Calculated properties

Hg2BeTe3 [Cmc21] by r2SCAN+rVV10 => single-axis rms displacement u_rms (Hg, 298 K) 0.174 Å, single-axis rms displacement u_rms (Be, 298 K) 0.124 Å, single-axis rms displacement u_rms (Te, 298 K) 0.124 Å